When RbKSc$_{2}$S$_{4}$ (P$\bar{6}$m2) is calculated with DFT-r2SCAN, the unit-cell volume is 189.7 Å³ and the number of formula units Z is 1.

When AgCu$_{2}$Sn (F$\bar{4}$3m) is calculated with PET-OMat-S (machine-learned potential), the volume of the unit cell (Z = 4) is 261.9 Å³.

We ran DFT-PBE on paraelectric LN and found that its volume of the conventional unit cell (hexagonal axes, 30 atoms) is 325.8 Å³ and its volume per atom is 10.86 Å³.

When SrCa$_{8}$Pd$_{6}$ (R$\bar{3}$) is calculated with DFT-r2SCAN, the volume of the unit cell (hexagonal axes) is 1194 Å³ and the number of atoms in the cell is 45.

When Mo (R-3m) is calculated with DFT-r2SCAN, the cell volume (hexagonal axes) is 143.5 Å³ and the number of atoms in the cell is 9.

When CsCdAs (P4/nmm) is calculated with DFT-r2SCAN, the cell volume V (Z = 2) is 191.9 Å³ and the volume per atom is 31.99 Å³.

When Ti$_{3}$Rh (Pm$\bar{3}$m) is calculated with rSCAN, the unit cell volume is 63.49 Å³ and the number of formula units Z is 1.

We ran HSEsol on BaGe2 (Pnma) and found that its volume of the unit cell is 703.9 Å³ and its number of formula units Z is 8.

When AgInGeTe$_{2}$S$_{2}$ (C2) is calculated with MS-B86bl, the conventional cell volume (14 atoms) is 424.1 Å³ and the volume per atom is 30.30 Å³.

We ran DFT-r2SCAN on PbBeGeO$_{4}$ (I$\bar{4}$) and found that its unit-cell volume is 190.4 Å³ and its number of atoms in the cell is 14.

When Ca3ZnTaNbO9 (P3m1) is calculated with DFT-r2SCAN, the cell volume V is 190.1 Å³ and the number of atoms in the cell is 15.

We ran DFT-r2SCAN on Ca$_{2}$Pt$_{4}$CuSi$_{3}$ (P$\bar{4}$m2) and found that its cell volume V is 173.8 Å³ and its number of atoms in the cell is 10.

When CrReNi$_{8}$ (P4/m) is calculated with BEEF-vdW, the volume of the unit cell is 113.3 Å³, the number of formula units Z is 1 and the volume per atom is 11.33 Å³.

When FeCo$_{2}$Sb (I4/mmm) is calculated with DFT-HSE06 (remark: doubtful: it relaxed to a cell whose proportions differ from the given one's by over 8%), the conventional cell volume is 110.0 Å³, the number of atoms in the cell is 8 and the volume per atom is 13.75 Å³.

We ran DFT-PBEsol on GaAl2B3Sb6 (P3m1) and found that its volume of the unit cell is 276.3 Å³ and its number of formula units Z is 1.

We ran SevenNet-l3i5 (machine-learned potential) on V$_{2}$Fe (P$\bar{3}$m1) and found that its unit cell volume is 36.97 Å³ and its number of formula units Z is 1.

When SrTiIrGa (F$\bar{4}$3m) is calculated with DFT-HSE06, the unit cell volume (16 atoms) is 285.0 Å³.

When Ti$_{4}$NiPd (Cmmm) is calculated with DFT-r2SCAN, the unit cell volume (12 atoms) is 182.8 Å³.

When PdNiSn2 (P-3m1) is calculated with DFT-r2SCAN, the unit-cell volume (Z = 1) is 74.13 Å³.

We ran HSEsol on Ga$_{2}$As$_{2}$H$_{2}$ICl (P3m1) and found that its cell volume (Z = 1) is 181.9 Å³.

We ran CHGNet 0.3.0 (machine-learned potential) on Mg$_{2}$Zr$_{2}$Mn (I4/mmm) and found that its unit-cell volume (10 atoms) is 204.6 Å³.

When Er$_{5}$Ge$_{3}$N (P6$_{3}$/mcm) is calculated with DFT-r2SCAN, the cell volume V (Z = 2) is 374.8 Å³.

When C$_{16}$H$_{11}$ClO (P1) is calculated with PET-OMAD-S+D3(BJ) (machine-learned potential), the unit cell volume (29 atoms) is 279.1 Å³.

We ran MACE-MPA-0 (machine-learned potential) on Li$_{2}$H$_{2}$SO$_{5}$ (P2$_{1}$) and found that its unit-cell volume is 221.6 Å³, its number of atoms in the cell is 20 and its volume per atom is 11.08 Å³.

We ran DFT-r2SCAN on LuScNi2 (Pmmn) and found that its volume of the conventional unit cell (Z = 2) is 138.6 Å³.

When NaLiIn$_{2}$Te$_{4}$ (I$\bar{4}$) is calculated with PET-OMat-S (machine-learned potential), the volume of the unit cell is 593.0 Å³, the number of formula units Z is 2 and the volume per atom is 37.06 Å³.

When Ir$_{2}$Ni$_{4}$In$_{2}$C (P4/mmm) is calculated with DFT (LDA), the unit cell volume is 111.3 Å³, the number of formula units Z is 1 and the volume per atom is 12.37 Å³.

When layered lithium cobaltate (R$\bar{3}$m) is calculated with RPBE, the unit-cell volume (hexagonal axes, 12 atoms) is 102.2 Å³ and the volume per atom is 8.521 Å³.

When CaInGeH (P3m1) is calculated with SevenNet-l3i5 (machine-learned potential) (remark: doubtful: it relaxed to a cell whose proportions differ from the given one's by over 8%), the unit cell volume is 84.83 Å³, the number of formula units Z is 1 and the volume per atom is 21.21 Å³.

We ran DFT-r2SCAN on Sr$_{4}$Zr$_{4}$O$_{11}$ (Amm2) and found that its cell volume V (38 atoms) is 559.4 Å³ and its volume per atom is 14.72 Å³.

When CeRu4Sn6 (I-42m) is calculated with DFT-r2SCAN, the unit cell volume is 463.9 Å³ and the number of atoms in the cell is 22.

We ran r2SCAN+rVV10 on Rb$_{2}$YNpS$_{4}$ (P2/m) and found that its unit-cell volume is 222.7 Å³ and its number of atoms in the cell is 8.